With DFT-r2SCAN, we obtain for Pa3B2C4 in Immm a ρλ along the worst axis of 40.3 ×10⁻¹⁶ Ω m².
With DFT-r2SCAN, we obtain for Ba5Ga2Sn in I4/mcm a number of electrons in occupied 5s states per Sn atom of 1.7, a tin 5s band centre (filled states only, Fermi level at zero) of -6.42 eV, a number of electrons in occupied 5p states per Sn atom of 4.3 and a tin 5p band centre (filled states only, Fermi level at zero) of -1.07 eV.
With r2SCAN+rVV10, we obtain for amorphous Hf51Sr30Zr19 oxide (remark: a learned potential made the glass) an isochoric specific heat capacity from harmonic phonons at 100 K of 0.148 J/g·K, an isochoric specific heat capacity from harmonic phonons at 150 K of 0.214 J/g·K, an isochoric specific heat capacity from harmonic phonons at 200 K of 0.264 J/g·K, an isochoric specific heat capacity from harmonic phonons at 250 K of 0.300 J/g·K, an isochoric specific heat capacity from harmonic phonons at 300 K of 0.326 J/g·K and an isochoric specific heat capacity from harmonic phonons at 400 K of 0.359 J/g·K.
With DFT-r2SCAN, we obtain for Ca5PtAg2 in Pbam an imaginary part of the dielectric constant due to interband transitions at 0.5 eV of 63, an imaginary part of the dielectric constant due to interband transitions at 0.75 eV of 47, an imaginary part of the dielectric constant due to interband transitions at 1 eV of 35, an imaginary part of the dielectric constant due to interband transitions at 1.25 eV of 24, an imaginary part of the dielectric constant due to interband transitions at 1.5 eV of 17 and an imaginary part of the dielectric constant due to interband transitions at 2 eV of 7.8.
Calculations on Ti2WAl2Ga in C2/m with DFT-PBEsol yield a polycrystalline shear wave velocity of 3.679 km/s and a Debye temperature derived from elastic moduli of 483.5 K.
With MGGAC, we obtain for L12 Ni3Mn (remark: doubtful) a mean Fermi velocity ⟨vF⟩ of 4.632 10⁵ m/s.
Calculations on Cs2NaCmBr6 in Fm-3m with r2SCAN+rVV10 shifted to the HSE06 gap yield a static index of refraction (electronic only) of 1.72, an electronic contribution to the dielectric constant of 2.97, a refractive index n (λ = 589 nm) of 1.75, a νd of 40, a lowest photon energy with direct absorption coefficient α_dir ≥ 1 μm⁻¹ of 5.56 eV and a theoretical absorption onset relative to the band gap of 0.14 eV.
Calculations on Ta6MnFe in I4/mmm with DFT-r2SCAN yield a Bader volume averaged over Ta sites of 16.8 Å^3, a Bader volume averaged over Mn sites of 14.5 Å^3 and a Bader volume averaged over Fe sites of 14.4 Å^3.
With r2SCAN+rVV10 with HSE06 band edges, we obtain for fluorine at the selenium position (F_Se) in Tl3VSe4 in I-43m (in the growth that favours it most) a formation energy (EF = Eg/2) of 0.53 eV.
With r2SCAN+rVV10, we obtain for CuGe6Te7 in P-1 an E_exf of 35.0 meV/Å² and an exfoliation energy E_exf (dispersion term omitted) of 21.6 meV/Å².
With DFT-r2SCAN, we obtain for the neutral tin vacancy (VSn) in Y4SnGeN2 in P-6m2 (Sn-rich) (remark: Another defect let the crystal relax to a form that is 4 meV per atom lower, so the crystal may be unstable, though in a metal so small a gain may come from the sampling of k-points) a defect formation energy of 2.35 eV.
With r2SCAN+rVV10, we obtain for the neutral antimony vacancy (VSb) in In4GeSb2Te in I-42m (Sb-rich) a defect formation energy of 2.57 eV.
With r2SCAN with HSE06 band edges, we obtain for lithium at an interstitial site (Li_i) in platinum tetrafluoride (PtF4) in Fdd2 (in the growth that favours it most) a formation energy (EF = Eg/2) of 0.40 eV.
With SevenNet-l3i5 (machine-learned potential), we obtain for In4GaP4Sb in R3m a formation energy from the elements of -0.18 eV atom⁻¹.
With DFT-r2SCAN, we obtain for Sc2FeRh9 in P4/mmm a ρλ along the worst axis of 11.8 ×10⁻¹⁶ Ω m² and a transport spin polarization Pt of 3 %.
Calculations on YThPd6 in P4/mmm with DFT-r2SCAN yield a 400–700 nm absorption cross section per volume of a sphere in water in the small-particle limit of 7.4 μm²/μm³ and a 700–1350 nm absorption cross section per volume of a sphere in water in the small-particle limit of 2.2 μm²/μm³.
With DFT-HSE06, we obtain for the (11-20) surface plane of Li2BaCaP2 in P-3m1 (8.8 Å film) a specific surface energy of 0.70 J/m2.
With DFT-HSE06, we obtain for LaYCu2Ge2 in P-3m1 a formation energy from the elements of -0.79 eV atom⁻¹.
Calculations on Sc5SeS4 in Immm with DFT-r2SCAN (remark: metallic, and in good metals electrons carry most of the heat) yield a Pugh's ductility index (B/G) of 1.81, a longitudinal wave velocity of 6.71 km/s, a sound velocity vT (shear mode) of 3.78 km/s, a Debye sound velocity vD of 4.21 km/s, a Debye temperature TD of 476 K and a minimum lattice thermal conductivity of 1.1 W/m·K.
With DFT-r2SCAN, we obtain for YCoGa2 in Pnma a number of electrons in occupied 4p states per Ga atom of 2.3 and a gallium 4p band centre (filled states only, Fermi level at zero) of -3.12 eV.
Calculations on Cu4BrCl5 in Pmmn with r2SCAN shifted to the HSE06 gap yield a static index of refraction (electronic only) of 4.43, an electronic contribution to the dielectric constant of 19.6, a refractive index n (λ = 589 nm) of 1.13, a birefringence Δn at long wavelengths of 0.479, a Δn at 589 nm of 0.402 and a lowest photon energy with direct absorption coefficient α_dir ≥ 1 μm⁻¹ of 0.39 eV.
With r2SCAN+U, we obtain for Ba3VO6 in Cmc2_1 (remark: the magnetic order is undecided) a magnetic moment of 0.10 μ_B/atom.
Calculations on MnCuZn6 in P4/mmm (+1% biaxial strain in the (001) plane) with r2SCAN+rVV10 yield a V/N of 13.4 Å3/atom.
With HSE06 + SOC, we obtain for p-type transport in vlodavetsite (Ca2Al(SO4)2ClF2·4H2O) (remark: The holes are so heavy that they may hop rather than move in bands, which the calculation assumes) a maximum PF/τ at 300 K of 1.2 ×10¹⁰ W/(m K² s), a maximum PF/τ at 600 K of 1.1 ×10¹⁰ W/(m K² s) and a maximum PF/τ at 900 K of 0.88 ×10¹⁰ W/(m K² s).
With DFT-r2SCAN, we obtain for Sc5Ni2Te in I4/mcm a reflectance at 450 nm of 44 %, a reflectance at 550 nm of 45 %, a reflectance at 633 nm of 50 % and a reflectance at 650 nm of 51 %.
Calculations on Tb4Si3S12 in P2_1/c with r2SCAN shifted to the HSE06 gap yield a refractive index nb at 589 nm of 2.41, a principal refractive index at 589 nm (44° from a) of 2.42 and a refractive index at 23° from [001] at a wavelength of 589 nm of 2.45.
Calculations on Ti2Cr in Cmcm with PET-MAD-S 1.6 (machine-learned potential) yield a V/N of 15.1 Å3/atom.
With r2SCAN+rVV10 with HSE06 band edges, we obtain for La on Ca's site in BaCaZnP2 in Cmc21 (in the growth that favours it most) a formation energy (EF = Eg/2) of 0.16 eV.
With DFT-r2SCAN, we obtain for LaY2In in P4/mmm (remark: without LO-TO splitting) a highest optical phonon frequency at Γ of 139 cm^-1.
Calculations on CsRbHg2F8 in I-4 with DFT-r2SCAN yield an energy separation to the next valence band of the same spin of 0.16 eV.
With DFT-r2SCAN, we obtain for RhIn3 in P4_2/mnm a rhodium 4d density of states at the Fermi energy per eV per rhodium atom of 0.23, an indium 5s density of states at the Fermi energy per eV per indium atom of 0.027 and an indium 5p density of states at the Fermi energy per eV per indium atom of 0.15.
Calculations on CsLaTe2 in R-3m with SCAN yield a theoretical smallest direct gap of 2.327 eV.